## In4Mg9 in I4/m
DFT (r2SCAN) results
L*: 94
color coordinate a*: -1
CIE 1976 b* coordinate: 1
chroma (C*_ab): 1

## Al8Mg3Zn3 in Immm
DFT (r2SCAN) results
L*: 92
color coordinate a*: -1
CIE 1976 b* coordinate: -1
chroma (C*_ab): 2

## LaPt3B in P4mm
DFT (r2SCAN) results
L*: 80
color coordinate a*: 6
CIE 1976 b* coordinate: 4
chroma (C*_ab): 7

## Au2BaCa in P6_3/mmc
DFT (r2SCAN) results
L*: 74
color coordinate a*: 4
CIE 1976 b* coordinate: 12
chroma (C*_ab): 12

## Au6PdSn in P-6m2
DFT (r2SCAN) results
L*: 85
color coordinate a*: 1
CIE 1976 b* coordinate: 9
chroma (C*_ab): 9

## Ge3PSc8Se4 in R-3m
DFT (r2SCAN) results
L*: 70
color coordinate a*: 3
CIE 1976 b* coordinate: 5
chroma (C*_ab): 6

## WMo2Cr3 in Cmmm
DFT (r2SCAN) results
L*: 82
color coordinate a*: -2
CIE 1976 b* coordinate: 2
chroma (C*_ab): 3

## Ca3CuPt in Pmmn
DFT (r2SCAN) results
L*: 79
color coordinate a*: 2
CIE 1976 b* coordinate: 17
chroma (C*_ab): 17

## Ni2RuSc5 in I4/mcm
DFT (r2SCAN) results
L*: 77
color coordinate a*: 2
CIE 1976 b* coordinate: -1
chroma (C*_ab): 3

## Ta3Te2 in I4/mmm
r²SCAN+rVV10 results
L*: 74
color coordinate a*: 0.00
CIE 1976 b* coordinate: 3
chroma (C*_ab): 3

## BaGe2Pt2 in I4/mmm
DFT (r2SCAN) results
L*: 82
color coordinate a*: 0.00
CIE 1976 b* coordinate: 13
chroma (C*_ab): 13

## Au3Zn3Zr2 in R3m
DFT (r2SCAN) results
L*: 75
color coordinate a*: 1
CIE 1976 b* coordinate: 1
chroma (C*_ab): 1